ReSTe (space group P-6m2) / PBE+D3(BJ) / volume of the unit cell (Z = 2): 119.3 Å³
CoMnNiPt (space group Pmmm) / MACE-MPA-0 (machine-learned potential) / conventional cell volume: 51.43 Å³ / number of formula units Z: 1
NiS (space group P213) / GGA-PBEsol / conventional cell volume: 926.7 Å³ / number of atoms in the cell: 64
AlB3N2P2 (space group P3m1) / GFN1-xTB (tight binding) / unit-cell volume (Z = 1): 83.89 Å³ / volume per atom: 10.49 Å³
N2NbZr (space group P3m1) / PET-MAD-S 1.6 (machine-learned potential) / unit cell volume: 57.46 Å³ / number of atoms in the cell: 4 / volume per atom: 14.37 Å³
As3InSr3 (space group Cmce) / r2SCAN+rVV10 / volume of the unit cell: 1693 Å³ / number of formula units Z: 8
Y2Co2ZnSi3 (space group Amm2) / r²SCAN / volume of the unit cell: 258.9 Å³ / number of formula units Z: 2 / volume per atom: 16.18 Å³
Ag5Al9Cu (space group C2) / r²SCAN / unit cell volume: 477.4 Å³ / number of formula units Z: 2
C4Ge3 (space group R3m) / GFN1-xTB (tight binding) / volume of the unit cell (hexagonal axes): 506.2 Å³ / number of formula units Z: 6
Ti4ZnInN2 (space group P-6m2) / r²SCAN / unit cell volume (8 atoms): 109.2 Å³ / volume per atom: 13.65 Å³
CuO2Rb (space group Cmcm) / r²SCAN / conventional cell volume (16 atoms): 310.9 Å³ / volume per atom: 19.43 Å³
Te5Th (space group Cmcm) / r2SCAN+rVV10 / unit-cell volume (Z = 4): 781.4 Å³
TaFe4Ni5Al2 (space group P4/mmm) / GGA-PBE / cell volume V: 142.9 Å³ / number of formula units Z: 1 / volume per atom: 11.91 Å³
BaGeMoO6 (space group P312) / GGA-PBE / unit cell volume: 134.6 Å³ / number of atoms in the cell: 9 / volume per atom: 14.96 Å³
Hg2InLiTe4 (space group I-42m) / r2SCAN+rVV10 / conventional cell volume: 537.4 Å³ / number of formula units Z: 2
Ga5Hf4Zn2 (space group P2/m) / HSE / volume of the unit cell: 193.3 Å³ / number of formula units Z: 1